AgCuInGaTe4 in #82; r2SCAN+rVV10; vibrational entropy (50 K): 67.2 J/(mol K); vibrational entropy (100 K): 153.6 J/(mol K); vibrational entropy (200 K): 273.6 J/(mol K); vibrational entropy (298 K): 349.6 J/(mol K); vibrational entropy (600 K): 486.4 J/(mol K); vibrational entropy (1000 K): 588.0 J/(mol K)
Na2MgGeTe4 in #121; r2SCAN, harmonic; ratio of the lowest phonon gap's upper edge to its lower (1 if there is no gap) by r2SCAN: 1.3; zero-point energy by r2SCAN: 21.2 meV per atom; vibrational entropy at 298 K by r2SCAN: 363.2 J/(mol K)
Li7SbO6 in #146; DFT (r2SCAN); vibrational entropy (50 K): 6 J/(mol K); vibrational entropy (100 K): 29 J/(mol K); vibrational entropy (200 K): 111 J/(mol K); vibrational entropy (298 K): 196 J/(mol K); vibrational entropy (600 K): 399 J/(mol K); vibrational entropy (1000 K): 567 J/(mol K)
Fe12As5 in #155; DFT (r2SCAN); energy above hull: 72 meV/atom; cohesive energy: 4.13 eV/atom; states at Fermi level: 0.45 per eV per atom; unenhanced Sommerfeld coefficient: 18.0 mJ/(mol K²); density: 7.84 g/cm³
SrNiBr6 in #166, fixed RaNiBr6 cell; PBEsol+DMFT; electronic heat capacity coefficient γ: 2.904 mJ/(mol K²)
Y6Ru2Bi in #71; DFT (r2SCAN); energy above hull: 56 meV/atom; cohesive energy: 4.85 eV/atom; states at Fermi level: 0.68 per eV per atom; unenhanced Sommerfeld coefficient: 14.40 mJ/(mol K²); density: 6.50 g/cm³; formation energy with spin-orbit coupling: -0.441 eV/atom
Sc4Pd2AgAu in #166; DFT (r2SCAN); energy above hull: 23 meV/atom; cohesive energy: 4.55 eV/atom; states at Fermi level: 0.73 per eV per atom; unenhanced Sommerfeld coefficient: 13.68 mJ/(mol K²); density: 7.73 g/cm³; formation energy with spin-orbit coupling: -0.740 eV/atom
SrMg11Ag in #12; DFT (r2SCAN); energy above hull: 9 meV/atom; cohesive energy: 1.88 eV/atom; states at Fermi level: 0.48 per eV per atom; unenhanced Sommerfeld coefficient: 14.7 mJ/(mol K²); density: 2.47 g/cm³
fct CoPt; PBEsol+DMFT; electronic heat capacity coefficient γ: 44.80 mJ/(mol K²)
ReFeP in #62; PBEsol+DMFT; electronic heat capacity coefficient γ: 4.428 mJ/(mol K²)
NaCeIrH6 in #216; DFT (r2SCAN); energy above hull: 2 meV/atom; cohesive energy: 3.47 eV/atom; states at Fermi level: 0.37 per eV per atom; unenhanced Sommerfeld coefficient: 7.83 mJ/(mol K²); density: 6.10 g/cm³; formation energy with spin-orbit coupling: -0.552 eV/atom
RhGa2In in #119; PBEsol+DMFT; electronic heat capacity coefficient γ: 6.468 mJ/(mol K²)